First-principles data

Q: What does r2SCAN+rVV10 give for CH6CaCl3N3 (Pnma, no. 62)?
A: The ΔE_hull is 27 meV/atom, the cohesive energy is 3.98 eV per atom and the calculated density is 1.54 g/cm^3.

Task: estimate the r2SCAN and HSE06 result for MnMo2S4 (C2/m).
Answer: total (electronic + ionic) dielectric constant 16.0

Task: estimate the r2SCAN+rVV10 result for tetragonal Ba2SnO4(001) covered by orthorhombic PtSi(100).
Answer: closest atomic contact across the interface 1.68 Å and interface dipole 4.19 eV

Q: What does r²SCAN give for Cu2 Mg1 Sc1 (P4/mmm, no. 123)?
A: The electric field gradient V_zz at Sc is -0.31 ×10²¹ V/m², the (V_xx − V_yy)/V_zz at the Sc site is 0.00, the absolute value of the nuclear quadrupole coupling constant of scandium is 1.66 MHz, the highest Sc NQR frequency is 0.356 MHz, the electric field gradient V_zz at Mg is -0.59 ×10²¹ V/m² and the (V_xx − V_yy)/V_zz at the Mg site is 0.00.